Within r2SCAN+rVV10 shifted to the HSE06 gap, C$_8$H$_8$N$_4$S in P-1 is found to have an energy at which direct absorption first reaches 1 per micrometre of 3.47 eV, a calculated absorption onset relative to the band gap of 0.13 eV, an energy at which direct absorption first reaches 10 per micrometre of 3.49 eV, a direct contribution to the absorption coefficient at 589 nm of 0.00 per μm and an ideal solar cell efficiency for a 0.5 μm thick absorber with direct absorption only of 1.3 %.
In$_3$SeBr$_7$ in P3m1 was studied in r2SCAN+rVV10 shifted to the HSE06 gap, where its energy at which direct absorption first reaches 1 per micrometre equals 3.17 eV, its calculated absorption onset relative to the band gap equals 0.08 eV, its energy at which direct absorption first reaches 10 per micrometre equals 3.70 eV, its direct contribution to the absorption coefficient at 589 nm equals 0.00 per μm and its ideal solar cell efficiency for a 0.5 μm thick absorber with direct absorption only equals 2.9 %.
Rb$_2$Mg$_2$InCl$_7$ in I4/mmm was studied in r2SCAN+rVV10 shifted to the HSE06 gap, where its energy at which direct absorption first reaches 1 per micrometre equals 5.13 eV, its calculated absorption onset relative to the band gap equals 0.11 eV, its energy at which direct absorption first reaches 10 per micrometre equals 5.35 eV, its direct contribution to the absorption coefficient at 589 nm equals 0.00 per μm and its ideal solar cell efficiency for a 0.5 μm thick absorber with direct absorption only equals 0.0 %.
Within r2SCAN+rVV10 shifted to the HSE06 gap, KAlS$_4$ in P-1 is found to have an energy at which direct absorption first reaches 1 per micrometre of 3.07 eV, a calculated absorption onset relative to the band gap of 0.28 eV, an energy at which direct absorption first reaches 10 per micrometre of 3.75 eV, a direct contribution to the absorption coefficient at 589 nm of 0.00 per μm and an ideal solar cell efficiency for a 0.5 μm thick absorber with direct absorption only of 3.5 %.
Ca4LaO(BO3)3 in Cm was studied in r2SCAN shifted to the HSE06 gap, where its energy at which direct absorption first reaches 1 per micrometre equals 6.77 eV, its calculated absorption onset relative to the band gap equals 0.71 eV, its energy at which direct absorption first reaches 10 per micrometre equals 7.12 eV, its direct contribution to the absorption coefficient at 589 nm equals 0.00 per μm and its ideal solar cell efficiency for a 0.5 μm thick absorber with direct absorption only equals 0.0 %.
Within r2SCAN+rVV10 shifted to the HSE06 gap, Cu$_3$Mg(OH)$_6$Cl$_2$ in P-3m1 is found to have an energy at which direct absorption first reaches 1 per micrometre of 4.19 eV, a calculated absorption onset relative to the band gap of 0.38 eV, an energy at which direct absorption first reaches 10 per micrometre of 5.19 eV, a direct contribution to the absorption coefficient at 589 nm of 0.00 per μm and an ideal solar cell efficiency for a 0.5 μm thick absorber with direct absorption only of 0.0 %.
Within r2SCAN+rVV10 shifted to the HSE06 gap, Rb$_2$SnSe$_2$S in P-1 is found to have an energy at which direct absorption first reaches 1 per micrometre of 3.10 eV, a calculated absorption onset relative to the band gap of 0.19 eV, an energy at which direct absorption first reaches 10 per micrometre of 3.52 eV, a direct contribution to the absorption coefficient at 589 nm of 0.00 per μm and an ideal solar cell efficiency for a 0.5 μm thick absorber with direct absorption only of 3.5 %.
Within r2SCAN shifted to the HSE06 gap, natroxalate (Na$_2$C$_2$O$_4$) is found to have an energy at which direct absorption first reaches 1 per micrometre of 5.36 eV, a calculated absorption onset relative to the band gap of 0.18 eV, an energy at which direct absorption first reaches 10 per micrometre of 6.48 eV, a direct contribution to the absorption coefficient at 589 nm of 0.00 per μm and an ideal solar cell efficiency for a 0.5 μm thick absorber with direct absorption only of 0.0 %.
PbCrO(BO3) in Pnma was studied in r2SCAN+U shifted to the HSE06 gap, where its energy at which direct absorption first reaches 1 per micrometre equals 3.60 eV, its calculated absorption onset relative to the band gap equals 0.20 eV, its energy at which direct absorption first reaches 10 per micrometre equals 4.77 eV, its direct contribution to the absorption coefficient at 589 nm equals 0.00 per μm and its ideal solar cell efficiency for a 0.5 μm thick absorber with direct absorption only equals 0.8 %.
C$_{10}$H$_{12}$O$_2$ in P-1 was studied in r2SCAN+rVV10 shifted to the HSE06 gap, where its energy at which direct absorption first reaches 1 per micrometre equals 6.65 eV, its calculated absorption onset relative to the band gap equals 0.26 eV, its energy at which direct absorption first reaches 10 per micrometre equals 6.86 eV, its direct contribution to the absorption coefficient at 589 nm equals 0.00 per μm and its ideal solar cell efficiency for a 0.5 μm thick absorber with direct absorption only equals 0.0 %.
Within r2SCAN+rVV10 shifted to the HSE06 gap, C$_{17}$H$_{17}$N$_3$O$_2$ in Pc is found to have an energy at which direct absorption first reaches 1 per micrometre of 3.15 eV, a calculated absorption onset relative to the band gap of 0.04 eV, an energy at which direct absorption first reaches 10 per micrometre of 3.45 eV, a direct contribution to the absorption coefficient at 589 nm of 0.00 per μm and an ideal solar cell efficiency for a 0.5 μm thick absorber with direct absorption only of 3.0 %.
Within r2SCAN+rVV10 shifted to the HSE06 gap, C$_8$H$_{17}$NO$_8$ in P-1 is found to have an energy at which direct absorption first reaches 1 per micrometre of 6.25 eV, a calculated absorption onset relative to the band gap of 0.11 eV, an energy at which direct absorption first reaches 10 per micrometre of 6.27 eV, a direct contribution to the absorption coefficient at 589 nm of 0.00 per μm and an ideal solar cell efficiency for a 0.5 μm thick absorber with direct absorption only of 0.0 %.
BiGaO$_3$ in P4mm was studied in r2SCAN shifted to the HSE06 gap, where its energy at which direct absorption first reaches 1 per micrometre equals 3.83 eV, its calculated absorption onset relative to the band gap equals 0.88 eV, its energy at which direct absorption first reaches 10 per micrometre equals 4.50 eV, its direct contribution to the absorption coefficient at 589 nm equals 0.00 per μm and its ideal solar cell efficiency for a 0.5 μm thick absorber with direct absorption only equals 0.1 %.
In$_3$HfF$_7$ in Cm was studied in r2SCAN shifted to the HSE06 gap, where its energy at which direct absorption first reaches 1 per micrometre equals 3.61 eV, its calculated absorption onset relative to the band gap equals 0.48 eV, its energy at which direct absorption first reaches 10 per micrometre equals 3.70 eV, its direct contribution to the absorption coefficient at 589 nm equals 0.00 per μm and its ideal solar cell efficiency for a 0.5 μm thick absorber with direct absorption only equals 0.7 %.
Within r2SCAN shifted to the HSE06 gap, BaB$_4$O$_6$F$_2$ in P2$_1$/c is found to have an energy at which direct absorption first reaches 1 per micrometre of 8.80 eV, a calculated absorption onset relative to the band gap of 0.28 eV, an energy at which direct absorption first reaches 10 per micrometre of 8.93 eV, a direct contribution to the absorption coefficient at 589 nm of 0.00 per μm and an ideal solar cell efficiency for a 0.5 μm thick absorber with direct absorption only of 0.0 %.
strontium chlorapatite (Sr$_5$(PO$_4$)$_3$Cl) was studied in r2SCAN shifted to the HSE06 gap, where its energy at which direct absorption first reaches 1 per micrometre equals 7.76 eV, its calculated absorption onset relative to the band gap equals 0.84 eV, its energy at which direct absorption first reaches 10 per micrometre equals 8.14 eV, its direct contribution to the absorption coefficient at 589 nm equals 0.00 per μm and its ideal solar cell efficiency for a 0.5 μm thick absorber with direct absorption only equals 0.0 %.
C12H6O2Br4 in C2 was studied in r2SCAN+rVV10 shifted to the HSE06 gap, where its energy at which direct absorption first reaches 1 per micrometre equals 4.10 eV, its calculated absorption onset relative to the band gap equals 0.11 eV, its energy at which direct absorption first reaches 10 per micrometre equals 4.28 eV, its direct contribution to the absorption coefficient at 589 nm equals 0.00 per μm and its ideal solar cell efficiency for a 0.5 μm thick absorber with direct absorption only equals 0.0 %.
RbTlNiBr$_4$ in P2$_1$/m was studied in r2SCAN+U+rVV10 shifted to the HSE06 gap, where its energy at which direct absorption first reaches 1 per micrometre equals 3.17 eV, its calculated absorption onset relative to the band gap equals 0.14 eV, its energy at which direct absorption first reaches 10 per micrometre equals 3.89 eV, its direct contribution to the absorption coefficient at 589 nm equals 0.00 per μm and its ideal solar cell efficiency for a 0.5 μm thick absorber with direct absorption only equals 2.9 %.
CaTeO4 in Pbcn was studied in r2SCAN shifted to the HSE06 gap, where its energy at which direct absorption first reaches 1 per micrometre equals 4.83 eV, its calculated absorption onset relative to the band gap equals 0.48 eV, its energy at which direct absorption first reaches 10 per micrometre equals 5.31 eV, its direct contribution to the absorption coefficient at 589 nm equals 0.00 per μm and its ideal solar cell efficiency for a 0.5 μm thick absorber with direct absorption only equals 0.0 %.
Rb3Tl3PbCl8 in R-3m was studied in r2SCAN shifted to the HSE06 gap with spin–orbit coupling, where its energy at which direct absorption first reaches 1 per micrometre equals 4.29 eV, its calculated absorption onset relative to the band gap equals 0.13 eV, its energy at which direct absorption first reaches 10 per micrometre equals 4.50 eV, its direct contribution to the absorption coefficient at 589 nm equals 0.00 per μm and its ideal solar cell efficiency for a 0.5 μm thick absorber with direct absorption only equals 0.0 %.
Within r2SCAN+U shifted to the HSE06 gap, FrMnGaF6 in Imma is found to have an energy at which direct absorption first reaches 1 per micrometre of 5.60 eV, a calculated absorption onset relative to the band gap of 1.14 eV, an energy at which direct absorption first reaches 10 per micrometre of 8.20 eV, a direct contribution to the absorption coefficient at 589 nm of 0.00 per μm and an ideal solar cell efficiency for a 0.5 μm thick absorber with direct absorption only of 0.0 %.
C$_{13}$H$_{14}$BrNO$_2$S$_2$ in P-1 was studied in r2SCAN+rVV10 shifted to the HSE06 gap, where its energy at which direct absorption first reaches 1 per micrometre equals 3.02 eV, its calculated absorption onset relative to the band gap equals 0.02 eV, its energy at which direct absorption first reaches 10 per micrometre equals 3.10 eV, its direct contribution to the absorption coefficient at 589 nm equals 0.00 per μm and its ideal solar cell efficiency for a 0.5 μm thick absorber with direct absorption only equals 4.3 %.
Ta$_3$Sb(PO$_4$)$_6$ in R3 was studied in r2SCAN shifted to the HSE06 gap, where its energy at which direct absorption first reaches 1 per micrometre equals 3.64 eV, its calculated absorption onset relative to the band gap equals 0.06 eV, its energy at which direct absorption first reaches 10 per micrometre equals 4.27 eV, its direct contribution to the absorption coefficient at 589 nm equals 0.00 per μm and its ideal solar cell efficiency for a 0.5 μm thick absorber with direct absorption only equals 0.8 %.
Within r2SCAN shifted to the HSE06 gap, Rb3HfF7 in Cm is found to have an energy at which direct absorption first reaches 1 per micrometre of 8.46 eV, a calculated absorption onset relative to the band gap of 0.41 eV, an energy at which direct absorption first reaches 10 per micrometre of 9.74 eV, a direct contribution to the absorption coefficient at 589 nm of 0.00 per μm and an ideal solar cell efficiency for a 0.5 μm thick absorber with direct absorption only of 0.0 %.
KTbSiS$_4$ in P2$_1$ was studied in r2SCAN+rVV10 shifted to the HSE06 gap (remark: 4f levels left out), where its energy at which direct absorption first reaches 1 per micrometre equals 4.06 eV, its calculated absorption onset relative to the band gap equals 0.28 eV, its energy at which direct absorption first reaches 10 per micrometre equals 4.50 eV, its direct contribution to the absorption coefficient at 589 nm equals 0.00 per μm and its ideal solar cell efficiency for a 0.5 μm thick absorber with direct absorption only equals 0.1 %.
RaB$_2$H$_6$ in R3m was studied in r2SCAN+rVV10 shifted to the HSE06 gap, where its energy at which direct absorption first reaches 1 per micrometre equals 5.22 eV, its calculated absorption onset relative to the band gap equals 0.41 eV, its energy at which direct absorption first reaches 10 per micrometre equals 5.83 eV, its direct contribution to the absorption coefficient at 589 nm equals 0.00 per μm and its ideal solar cell efficiency for a 0.5 μm thick absorber with direct absorption only equals 0.0 %.
Within r2SCAN+U+rVV10 shifted to the HSE06 gap, Rb3MnIn3Br8 in R-3m is found to have an energy at which direct absorption first reaches 1 per micrometre of 3.85 eV, a calculated absorption onset relative to the band gap of 0.43 eV, an energy at which direct absorption first reaches 10 per micrometre of 4.25 eV, a direct contribution to the absorption coefficient at 589 nm of 0.00 per μm and an ideal solar cell efficiency for a 0.5 μm thick absorber with direct absorption only of 0.2 %.
Within r2SCAN+U shifted to the HSE06 gap, Ba$_3$Al$_2$UO$_8$ in P-3m1 is found to have an energy at which direct absorption first reaches 1 per micrometre of 3.38 eV, a calculated absorption onset relative to the band gap of 0.11 eV, an energy at which direct absorption first reaches 10 per micrometre of 6.07 eV, a direct contribution to the absorption coefficient at 589 nm of 0.00 per μm and an ideal solar cell efficiency for a 0.5 μm thick absorber with direct absorption only of 1.0 %.
Within r2SCAN+U shifted to the HSE06 gap, MnFe3(PO4)4 in Pmn21 is found to have an energy at which direct absorption first reaches 1 per micrometre of 3.24 eV, a calculated absorption onset relative to the band gap of 0.08 eV, an energy at which direct absorption first reaches 10 per micrometre of 4.06 eV, a direct contribution to the absorption coefficient at 589 nm of 0.00 per μm and an ideal solar cell efficiency for a 0.5 μm thick absorber with direct absorption only of 2.2 %.
C$_4$H$_8$Cl$_2$GeO$_2$ in C2/c was studied in r2SCAN+rVV10 shifted to the HSE06 gap, where its energy at which direct absorption first reaches 1 per micrometre equals 5.47 eV, its calculated absorption onset relative to the band gap equals 0.25 eV, its energy at which direct absorption first reaches 10 per micrometre equals 5.63 eV, its direct contribution to the absorption coefficient at 589 nm equals 0.00 per μm and its ideal solar cell efficiency for a 0.5 μm thick absorber with direct absorption only equals 0.0 %.
Ca$_2$FeAlO$_5$ in Pnma was studied in r2SCAN+U shifted to the HSE06 gap, where its energy at which direct absorption first reaches 1 per micrometre equals 4.01 eV, its calculated absorption onset relative to the band gap equals 0.39 eV, its energy at which direct absorption first reaches 10 per micrometre equals 4.41 eV, its direct contribution to the absorption coefficient at 589 nm equals 0.00 per μm and its ideal solar cell efficiency for a 0.5 μm thick absorber with direct absorption only equals 0.0 %.
Within r2SCAN+rVV10 shifted to the HSE06 gap, CsNaPtBr6 in P312 is found to have an energy at which direct absorption first reaches 1 per micrometre of 3.00 eV, a calculated absorption onset relative to the band gap of 0.07 eV, an energy at which direct absorption first reaches 10 per micrometre of 3.15 eV, a direct contribution to the absorption coefficient at 589 nm of 0.00 per μm and an ideal solar cell efficiency for a 0.5 μm thick absorber with direct absorption only of 4.7 %.